First-principles data

Task: estimate the r²SCAN shifted to the HSE06 gap result for LiLuPdSi (F-43m, #216).
Answer: linear absorption coefficient (direct transitions, 589 nm) 36 per μm and maximum theoretical PV efficiency for a 0.5-micrometer-thick absorber (direct absorption only) 14.9 %

Task: estimate the r²SCAN shifted to the HSE06 gap with spin–orbit coupling result for YbMgNiH4 (P213, #198).
Answer: linear absorption coefficient (direct transitions, 589 nm) 0.00 per μm and maximum theoretical PV efficiency for a 0.5-micrometer-thick absorber (direct absorption only) 18.2 %

Q: What does r²SCAN+U shifted to the HSE06 gap give for Ra2NiPuO6 (Fm-3m, #225)?
A: The linear absorption coefficient (direct transitions, 589 nm) is 0.00 per μm and the maximum theoretical PV efficiency for a 0.5-micrometer-thick absorber (direct absorption only) is 7.8 %.